{"formula": "monoclinic GeMoO4", "sg": "P21/c", "xc": "DFT (r2SCAN)", "density [g/cm³]": 6.35, "energy above competing phases [meV/atom]": 21, "cohesive energy [eV/atom]": 5.42}
{"formula": "orthorhombic NiGaF5", "sg": "Pnna", "xc": "r2SCAN+U", "density [g/cm³]": 4.82, "energy above competing phases [meV/atom]": 43}
{"formula": "orthorhombic Ca3Ag4Au3", "sg": "Pnma", "xc": "DFT (r2SCAN)", "density [g/cm³]": 8.66, "energy above competing phases [meV/atom]": 12, "cohesive energy [eV/atom]": 3.31, "states at Fermi level [per eV per atom]": 0.37}
{"formula": "monoclinic HfXe15N16H16O48F32", "sg": "Cm", "xc": "r2SCAN+D4", "density [g/cm³]": 3.34, "energy above competing phases [meV/atom]": 154}
{"formula": "orthorhombic Mg2In12Sn10PTe23", "sg": "Imm2", "xc": "r2SCAN+rVV10", "density [g/cm³]": 6.47, "cohesive energy [eV/atom]": 3.09, "states at Fermi level [per eV per atom]": 0.36}
{"formula": "trigonal Ti3NbN4", "sg": "P-3m1", "xc": "DFT (r2SCAN)", "density [g/cm³]": 6.21, "energy above competing phases [meV/atom]": 3, "cohesive energy [eV/atom]": 6.74, "states at Fermi level [per eV per atom]": 0.32}
{"formula": "triclinic Sc2Ti6WN9", "sg": "P1", "xc": "DFT (r2SCAN)", "density [g/cm³]": 6.40, "cohesive energy [eV/atom]": 6.64, "states at Fermi level [per eV per atom]": 0.34}
{"formula": "rhombohedral Ti5Mo2", "sg": "R-3m", "xc": "DFT (r2SCAN)", "density [g/cm³]": 6.21, "energy above competing phases [meV/atom]": 48, "cohesive energy [eV/atom]": 4.98, "states at Fermi level [per eV per atom]": 0.96}
{"formula": "a-La-Al-O-N (cation ratio La:Al = 90:10, N/(N+O) = 0.2)", "xc": "r2SCAN+rVV10", "remark": "a learned potential made the glass", "density [g/cm³]": 6.003, "Young's modulus [GPa]": 75.098, "mean coordination of the cations": 5.740, "mean bond length [Å]": 2.419, "formation energy [eV/atom]": -3.121}
{"formula": "tetragonal Co2PdSn2", "sg": "I4/mmm", "xc": "DFT (r2SCAN)", "density [g/cm³]": 9.07, "energy above competing phases [meV/atom]": 299, "cohesive energy [eV/atom]": 3.92, "states at Fermi level [per eV per atom]": 0.58}
{"formula": "orthorhombic Mn9Co4Po3", "sg": "Cmmm", "xc": "DFT (r2SCAN)", "density [g/cm³]": 7.59, "energy above competing phases [meV/atom]": 88, "cohesive energy [eV/atom]": 3.56, "states at Fermi level [per eV per atom]": 0.28}
{"formula": "monoclinic HgBeO2", "sg": "P21", "xc": "r2SCAN+rVV10", "density [g/cm³]": 8.19, "energy above competing phases [meV/atom]": 149, "cohesive energy [eV/atom]": 4.17}
{"formula": "a-Si-B-O-N (cation ratio Si:B = 66:34, N/(N+O) = 0.05)", "xc": "r2SCAN+rVV10", "remark": "a learned potential made the glass", "density [g/cm³]": 2.139, "Young's modulus [GPa]": 51.851, "mean coordination of the cations": 3.638, "mean bond length [Å]": 1.559, "formation energy [eV/atom]": -2.703}
{"formula": "a-Si–S (17 at.% Si and 83 at.% S)", "xc": "a learned potential", "density [g/cm³]": 1.771, "number density [atoms/nm³]": 33.991, "mean coordination": 2.349}
{"formula": "monoclinic U2PdGa3", "sg": "Cm", "xc": "DFT (r2SCAN)", "density [g/cm³]": 10.73, "energy above competing phases [meV/atom]": 29, "cohesive energy [eV/atom]": 4.38, "states at Fermi level [per eV per atom]": 0.83}
{"formula": "amorphous Fe56B26Hf9Zr9", "xc": "DFT (r2SCAN)", "remark": "a learned potential made the glass", "density [g/cm³]": 8.138, "formation energy [eV/atom]": -0.092}
{"formula": "trigonal Ba2Zn6In", "sg": "P-3m1", "xc": "DFT (r2SCAN)", "density [g/cm³]": 6.26}
{"formula": "tetragonal ZnCN2", "sg": "I-42d", "xc": "r2SCAN+rVV10", "density [g/cm³]": 3.42, "energy above competing phases [meV/atom]": -121, "cohesive energy [eV/atom]": 4.91}
{"formula": "trigonal LiTm2Rh3", "sg": "P-3m1", "xc": "DFT (r2SCAN)", "density [g/cm³]": 10.73, "energy above competing phases [meV/atom]": 19, "states at Fermi level [per eV per atom]": 0.34}
{"formula": "PdS2O7", "sg": "P21/c", "xc": "vdW-DF-cx", "density [g/cm³]": 3.03, "energy above competing phases [meV/atom]": 42}
{"formula": "hexagonal Re2GaC", "sg": "P63/mmc", "xc": "DFT (r2SCAN)", "density [g/cm³]": 15.12, "mean distance to the nearest neighbour [Å]": 2.285, "lattice constant a [Å]": 2.865, "lattice constant c [Å]": 14.04, "mean distance from the Re site to its 3 nearest neighbours [Å]": 2.144}
{"formula": "cubic YGaCl6", "sg": "Fm-3m", "xc": "hybrid DFT (HSE06)", "density [g/cm³]": 2.487, "mean distance to the nearest neighbour [Å]": 2.396, "lattice constant a [Å]": 9.973, "mean distance from the Cl site to its 2 nearest neighbours [Å]": 2.493}
{"formula": "tetragonal CaAgMgF6", "sg": "P42nm", "xc": "DFT (r2SCAN)", "density [g/cm³]": 3.87}
{"formula": "normal spinel MgIn2O4", "experiment": "a = 8.81 Å (spinel)", "xc": "DFT (r2SCAN)", "density [g/cm³]": 5.902, "mean distance to the nearest neighbour [Å]": 2.074, "lattice constant a [Å]": 8.944, "mean distance from the Mg site to its 4 nearest neighbours [Å]": 2.031}